Computed values

Ti2RuSi2 in C2/m by PBEsol+DMFT -> electronic specific heat coefficient 8.230 mJ/(mol K²)
Nb2MoSi2 in P4/mbm by PBEsol+DMFT -> electronic specific heat coefficient 8.380 mJ/(mol K²)